At the r2SCAN+rVV10 level, a (213)-oriented Ge3Ta5 surface (I4/mcm, no. 140) shows a γ_surf of 2.34 J/m^2.
At the r2SCAN+rVV10 level, a (010)-oriented As4Sc5Se surface (Immm, no. 71) shows a γ_surf of 0.86 J/m^2.
According to r2SCAN meta-GGA, the (11-20) surface of Mg3In2Se6 (R3) has a γ_surf of 0.44 J/m^2.
According to r2SCAN+rVV10, a (10-11)-oriented Ga2S surface (P6_3/mmc, no. 194) has a γ_surf of 0.39 J/m^2.
According to r2SCAN meta-GGA, a (111)-oriented HfO4Ti surface (Pca2_1, no. 29) has a γ_surf of 1.19 J/m^2.
At the r2SCAN meta-GGA level, a (100)-oriented Ga3Zr2 surface (Fdd2, no. 43) (top layer ZrGa, then Ga) shows a γ_surf of 1.64 J/m^2.
At the r2SCAN+D4 level, a (110)-oriented Ge2SSe surface (Pmc2_1, no. 26) shows a γ_surf of 0.39 J/m^2.
At the r2SCAN meta-GGA level, the (001) surface of YFe2Si2 (I4/mmm) shows a γ_surf of 1.99 J/m^2.
According to r2SCAN meta-GGA, the (1-10) surface of Cu4Mo5O17 (P-1) (ending in O over Cu, O and 2 O) has a γ_surf of 0.41 J/m^2.
According to DFT (PBEsol), the (110) surface of D03 Ta3W (Fm-3m) (9.2 Å film) has a γ_surf of 2.78 J/m^2.
At the r2SCAN meta-GGA level, a (100)-oriented monoclinic ErHO2 surface (top layer H, then 2 O) shows a γ_surf of 0.75 J/m^2.
According to r2SCAN meta-GGA, a (001)-oriented MnRh6Zn5 surface (Cmmm, no. 65) has a γ_surf of 2.12 J/m^2.
According to HSE06 hybrid DFT, a (100)-oriented CdPb4S5 surface (Immm, no. 71) (t_film = 4.1 Å) (remark: doubtful: it includes the strain energy of another functional's geometry) has a γ_surf of 0.17 J/m^2.
According to r2SCAN+rVV10, a (001)-oriented SeTa2 surface (P4/nmm, no. 129) (top layer Se, then Ta) has a γ_surf of 0.27 J/m^2.
At the DFT (PBEsol) level, the (041) surface of Zn16Se15Br (Cm) shows a γ_surf of 0.31 J/m^2.
At the r2SCAN+rVV10 level, a (11-21)-oriented BaH6KLu surface (P-6m2, no. 187) (remark: perhaps lowered by a distortion) shows a γ_surf of 0.57 J/m^2.